DFT results

- Zr₃RuIr₂Ga₃ in P6̄2m: DFT (r2SCAN) average Zr Bader charge 1.66 e, average Ru Bader charge -1.12 e, average Ir Bader charge -1.88 e, average Ga Bader charge -0.03 e
- Zr₂Ti₃Co₂ in C2/m: DFT (r2SCAN) average Zr Bader charge 1.06 e, average Ti Bader charge 0.68 e, average Co Bader charge -2.08 e
- Ag₃GeTe₄ in I4̄2m: r2SCAN+rVV10 average Ag Bader charge 0.12 e, average Ge Bader charge 0.44 e, average Te Bader charge -0.20 e
- SrIrIn₅ in P4/mmm: DFT (r2SCAN) average Sr Bader charge 1.23 e, average Ir Bader charge -1.36 e, average In Bader charge 0.03 e
- La₂Pd₄AuP₃ in P4̄m2: DFT (r2SCAN) average La Bader charge 1.68 e, average Pd Bader charge -0.34 e, average Au Bader charge -0.44 e, average P Bader charge -0.52 e
- Pt₉GaAl₂ in P4/mmm: DFT (r2SCAN) average Pt Bader charge -0.59 e, average Ga Bader charge 0.97 e, average Al Bader charge 2.18 e
- NH4BePO4 in Pna21: DFT (r2SCAN) average N Bader charge -1.19 e, average H Bader charge 0.51 e, average Be Bader charge 1.78 e, average P Bader charge 3.91 e, average O Bader charge -1.63 e
- PbTe₂ in Pnnm: r2SCAN+rVV10 average Pb Bader charge 0.75 e, average Te Bader charge -0.37 e
- GdAu₂Si₂ in I4/mmm: DFT (r2SCAN) average Gd Bader charge 1.65 e, average Au Bader charge -0.92 e, average Si Bader charge 0.10 e
- Y4RuPd3 in P4/mmm: DFT (r2SCAN) average Y Bader charge 1.61 e, average Ru Bader charge -1.76 e, average Pd Bader charge -1.56 e
- NaSb(SO₄)₂ in C2/m: DFT (r2SCAN) average Na Bader charge 0.91 e, average Sb Bader charge 2.18 e, average S Bader charge 4.06 e, average O Bader charge -1.40 e
- Y₂Sc in Cm: DFT (r2SCAN) average Sc Bader charge -0.09 e